r2SCAN predicts that trigonal CaBe2As2 in P-3m1 (at 300 K) has a cubic forces at classical thermal displacements percent of harmonic of 20, a four phonon percent of heat carrying phonons scattering of 12 and a tunnelling percent of conductivity of 0.00.

r2SCAN+U gives monoclinic CaCrO(PO4) in C2/c (at 600 K) a cubic forces at classical thermal displacements percent of harmonic of 19, a four phonon percent of heat carrying phonons scattering of 26 and a tunnelling percent of conductivity of 33.

r2SCAN predicts that Ge-III (at 600 K) has a cubic forces at classical thermal displacements percent of harmonic of 24, a four phonon percent of heat carrying phonons scattering of 11 and a tunnelling percent of conductivity of 2.

r2SCAN predicts that monoclinic CaMg(AsO4)F in C2/c (at 300 K) has a cubic forces at classical thermal displacements percent of harmonic of 16, a four phonon percent of heat carrying phonons scattering of 16 and a tunnelling percent of conductivity of 24.

r2SCAN+rVV10 predicts that monoclinic Cu2SiTe3 in Cc (at 300 K) has a cubic forces at classical thermal displacements percent of harmonic of 22 and a four phonon percent of heat carrying phonons scattering of 13.

r2SCAN gives rhombohedral PdSiF6 in R-3 (at 300 K) a cubic forces at classical thermal displacements percent of harmonic of 15, a four phonon percent of heat carrying phonons scattering of 15 and a tunnelling percent of conductivity of 3.

r2SCAN predicts that tetragonal Ag2GaBO4 in I-4 (at 300 K) has a cubic forces at classical thermal displacements percent of harmonic of 16, a four phonon percent of heat carrying phonons scattering of 32 and a tunnelling percent of conductivity of 20.

r2SCAN gives rhombohedral CuAlF6 in R-3 (at 300 K) a cubic forces at classical thermal displacements percent of harmonic of 16, a four phonon percent of heat carrying phonons scattering of 6 and a tunnelling percent of conductivity of 2.

r2SCAN predicts that cubic LiBaH3 in Pm-3m (at 300 K) has a cubic forces at classical thermal displacements percent of harmonic of 16, a four phonon percent of heat carrying phonons scattering of 6 and a tunnelling percent of conductivity of 2.

r2SCAN+U predicts that trigonal BiMnInO6 in P-31c (at 300 K) has a cubic forces at classical thermal displacements percent of harmonic of 14, a four phonon percent of heat carrying phonons scattering of 3 and a tunnelling percent of conductivity of 3.

r2SCAN predicts that trigonal CaPtGeO6 in P-31c (at 300 K) has a cubic forces at classical thermal displacements percent of harmonic of 14, a four phonon percent of heat carrying phonons scattering of 4 and a tunnelling percent of conductivity of 2.

r2SCAN+rVV10 gives orthorhombic CsCdAuS2 in Cmme (at 300 K) a cubic forces at classical thermal displacements percent of harmonic of 26, a four phonon percent of heat carrying phonons scattering of 23 and a tunnelling percent of conductivity of 13.

r2SCAN predicts that triclinic Cs2Sb3O(PO4)3 in P-1 (at 300 K) has a cubic forces at classical thermal displacements percent of harmonic of 14, a four phonon percent of heat carrying phonons scattering of 30 and a tunnelling percent of conductivity of 56.

r2SCAN+U predicts that monoclinic Ni2VO3(PO4) in Cm (at 300 K) has a cubic forces at classical thermal displacements percent of harmonic of 14, a four phonon percent of heat carrying phonons scattering of 10 and a tunnelling percent of conductivity of 10.

r2SCAN gives trigonal CaTaAsO6 in P-31c (at 300 K) a cubic forces at classical thermal displacements percent of harmonic of 13, a four phonon percent of heat carrying phonons scattering of 5 and a tunnelling percent of conductivity of 5.

r2SCAN gives monoclinic K3NpO4(OH)2·2H2O in P21/c (at 300 K) a cubic forces at classical thermal displacements percent of harmonic of 19.

r2SCAN predicts that BaZnOSe in Cmcm (at 300 K) has a cubic forces at classical thermal displacements percent of harmonic of 22, a four phonon percent of heat carrying phonons scattering of 19 and a tunnelling percent of conductivity of 10.

r2SCAN gives triclinic AgZn2WO6 in P1 (at 300 K) a cubic forces at classical thermal displacements percent of harmonic of 17, a four phonon percent of heat carrying phonons scattering of 12 and a tunnelling percent of conductivity of 13.

r2SCAN predicts that orthorhombic CaBi2SnO8 in Cmmm (at 600 K) has a cubic forces at classical thermal displacements percent of harmonic of 22, a four phonon percent of heat carrying phonons scattering of 15 and a tunnelling percent of conductivity of 8.

r2SCAN+U gives hexagonal Fe2(SeO3)3 in P63/m (at 600 K) a cubic forces at classical thermal displacements percent of harmonic of 22, a four phonon percent of heat carrying phonons scattering of 24 and a tunnelling percent of conductivity of 30.

r2SCAN+rVV10 predicts that trigonal RbCu3Se2 in P-3m1 (at 300 K) has a cubic forces at classical thermal displacements percent of harmonic of 26, a four phonon percent of heat carrying phonons scattering of 16 and a tunnelling percent of conductivity of 17.

r2SCAN+U predicts that mullite-type Bi2Fe4O9 (at 600 K) has a cubic forces at classical thermal displacements percent of harmonic of 24, a four phonon percent of heat carrying phonons scattering of 23 and a tunnelling percent of conductivity of 32.

r2SCAN+rVV10 gives Cu2CdSnTeSe3 in Cm (at 300 K) a cubic forces at classical thermal displacements percent of harmonic of 23, a four phonon percent of heat carrying phonons scattering of 18 and a tunnelling percent of conductivity of 3.

r2SCAN gives spinel MgRh2O4 in Fd-3m (at 300 K) a cubic forces at classical thermal displacements percent of harmonic of 14, a four phonon percent of heat carrying phonons scattering of 3 and a tunnelling percent of conductivity of 1.